Simulation summary

Calculations on tetragonal Bi2S2Te [I41md, No. 109] with DFT-LDA yield a unit cell volume of 594.3 Å³ and a number of atoms in the cell of 20.

With DFT (r2SCAN), we obtain for monoclinic NbSbO4 [C2/c, No. 15] a cell volume of 317.0 Å³ and a number of formula units Z of 4.

With r2SCAN+U, we obtain for Sc3WO7 [C2221] a volume of the unit cell of 502.9 Å³ and a number of formula units Z of 4.

Calculations on tetragonal Ti2ZnAl [I4/mmm, No. 139] with mBEEF yield a volume of the conventional unit cell (8 atoms) of 124.1 Å³.

With HSE12s, we obtain for tetragonal ScHf2Zn3 [P4/mmm, No. 123] a volume of the conventional unit cell of 110.5 Å³ and a number of atoms in the cell of 6.

Calculations on tetragonal CdHfN2 [I41/amd, No. 141] with mBEEF yield a unit-cell volume (Z = 4) of 202.3 Å³.

Calculations on CsAuF6 [R-3] with hybrid DFT (HSE06) yield a unit-cell volume (hexagonal axes, Z = 3) of 466.0 Å³.

With DFT (r2SCAN), we obtain for monoclinic KGaGeSe2S2 [C2, No. 5] a unit cell volume of 389.7 Å³ and a number of atoms in the cell of 14.

Calculations on ZnS [P3m1] with Stillinger-Weber (force field) yield a unit cell volume (Z = 8) of 316.0 Å³.

With r2SCAN+D3(BJ)-ATM, we obtain for PdAsO4 [I41md] a volume of the unit cell (Z = 4) of 250.7 Å³ and a volume per atom of 10.44 Å³.

With hybrid DFT (HSE06), we obtain for Rb2CO3 [P21/c] a volume of the conventional unit cell (Z = 4) of 451.2 Å³.

Calculations on trigonal Zn6SSe3Te2 [P3m1, No. 156] with DFT-LDA yield a cell volume V of 277.0 Å³, a number of formula units Z of 1 and a volume per atom of 23.08 Å³.

Calculations on rhombohedral InRhI6 [R-3, No. 148] with r2SCAN+rVV10 yield a unit cell volume (hexagonal axes) of 805.9 Å³ and a number of atoms in the cell of 24.

With PBE+D3(BJ), we obtain for orthorhombic SrInGa [Pnma, No. 62] a cell volume V (12 atoms) of 316.1 Å³.

Calculations on tetragonal SrCo2AsP [I4mm, No. 107] with DFT (r2SCAN) yield a unit-cell volume of 172.8 Å³ and a number of formula units Z of 2.

With DFT (PBEsol), we obtain for GaScInN3 [Imm2] a volume of the conventional unit cell (12 atoms) of 133.7 Å³.